## Sr₃Ag₃Ga₈ (Immm)
DFT (r2SCAN) results
imaginary dielectric function ε2 (interband only) at 0.5 eV: 36
imaginary dielectric function ε2 (interband only) at 0.75 eV: 27
imaginary dielectric function ε2 (interband only) at 1 eV: 30
imaginary dielectric function ε2 (interband only) at 1.25 eV: 26
imaginary dielectric function ε2 (interband only) at 1.5 eV: 34
imaginary dielectric function ε2 (interband only) at 2 eV: 24

## half-Heusler MnNiAs
DFT (r2SCAN) results
cell volume per atom: 15 Å³ per atom

## La₅AgSe₈ (I4̄)
DFT (r2SCAN) results
n (E ⊥ c): 2.934
refractive index for light polarized along the c axis: 2.904

## IrRhCdGa (F4̄3m)
DFT (r2SCAN) results
mass per unit volume: 13.21 g/cm^3
mean nearest-neighbor separation: 2.691 Å
lattice constant a: 6.214 Å
average distance from the Cd site to its 8 nearest neighbors: 2.691 Å

## Na2PbI4 (Cmmm), Eu on Na's site
r2SCAN+rVV10 with HSE06 band edges results
0–0 transition energy for hole capture starting from charge state -1: 2.77 eV
Franck-Condon shift dFC for capture of a hole by a center of charge -1: 0.65 eV
mean energy of the phonons coupled to hole capture by a centre of charge -1: 9 meV
lower limit of the Huang-Rhys parameter for hole capture at q = -1: 74.7
classical NMP hole-capture barrier (initial charge state -1): 1.75 eV
luminescence band maximum for radiative capture of a hole by the defect with charge -1: 2.13 eV

## ZrSeS (Pmn21)
r2SCAN+rVV10 results
modulus of rigidity (G): 20.2 GPa
modulus of elasticity: 50.6 GPa
Poisson's coefficient ν: 0.25
mass per unit volume: 4.54 g/cm^3
bulk modulus under hydrostatic loading: 27.2 GPa
universal elastic anisotropy index: 7.2

## Zr₂NbIn (P4/mmm)
DFT (r2SCAN) results
average QTAIM atomic volume of Zr: 17.8 Å³
average QTAIM atomic volume of Nb: 23.2 Å³
average QTAIM atomic volume of In: 26.5 Å³

## Sr₈Au₂P (P1̄)
DFT (r2SCAN) results
interstitial electron count per f.u.: 0.33

## CoAg (P3̄m1), Ni_Co (3-fold site), 25% Ni doping
DFT (PBEsol) results
N(E) within ~0.4 eV of EF: 1.028 states/eV per atom
spin polarization near the Fermi level: -69.05 %
net spin magnetization integrated over the cell: 5.875 Bohr magnetons
largest single-site spin moment (m_max): 1.831 Bohr magnetons

## Hf₂N₂S (0001) covered by CuAu₃ (111)
r2SCAN+rVV10 results
smallest cross-interface atomic separation: 2.12 Å
dipole potential step across the interface: 0.79 eV

## BaY₂MgO₅ (Immm), conduction electrons
HSE06+SOC results
peak relaxation-time-normalized power factor at 300 K: 3.7 ×10¹⁰ W/(m K² s)
peak relaxation-time-normalized power factor at 600 K: 10 ×10¹⁰ W/(m K² s)
peak relaxation-time-normalized power factor at 900 K: 19 ×10¹⁰ W/(m K² s)

## Li(H2SeO3)(HSeO3) (Pc), holes
r2SCAN+SOC results
thermopower at 600 K for a doping level of 1e+18 cm⁻³: 735 μV/K
thermopower at 600 K for a doping level of 1e+19 cm⁻³: 537 μV/K
thermopower at 600 K for a doping level of 1e+20 cm⁻³: 340 μV/K
thermopower at 600 K for a doping level of 1e+21 cm⁻³: 153 μV/K

## UMo13P9 (P-6m2)
DFT (r2SCAN) results
Js: 0.067 T
spin polarization at the Fermi level: 11 %

## ThCu5In (Pnma)
DFT (r2SCAN) results
avg. Bader charge (Th): 1.70 e
avg. Bader charge (Cu): -0.33 e
avg. Bader charge (In): -0.03 e

## Fr₂TlF₄ (I4/mmm)
DFT (r2SCAN) results
wavelength of the reflectance dip: 630 nm
reflectance R(λ_dip): 3 %

## Ba3In2(PO4)4 (P21/c), holes
HSE06+SOC results
remark: The holes are so heavy that they may hop rather than move in bands, which the calculation assumes
thermopower at 900 K for a doping level of 1e+18 cm⁻³: 821 μV/K
thermopower at 900 K for a doping level of 1e+19 cm⁻³: 622 μV/K
thermopower at 900 K for a doping level of 1e+20 cm⁻³: 424 μV/K
thermopower at 900 K for a doping level of 1e+21 cm⁻³: 227 μV/K